Simulation summary

r²SCAN+rVV10 gives K6CoSe4 (potassium cobalt selenide) in P6_3mc a largest spin moment within a sphere of 2.42 μB, a mean spin splitting in the top 1 eV of filled states of 0.001 eV, a mean spin splitting in the bottom 1 eV of empty states of 0.001 eV and a best other order less best altermagnet of 0.1 meV per magnetic atom. r2SCAN predicts that intermetallic HfCo in Cmcm has a largest spin moment within a sphere of 1.26 μB. r2SCAN predicts that V4C3S in P6_3/mmc has a largest spin moment within a sphere of 0.54 μB. r2SCAN gives Rb3Cm(PO4)2 in P-3m1 a largest spin moment within a sphere of 6.41 μB.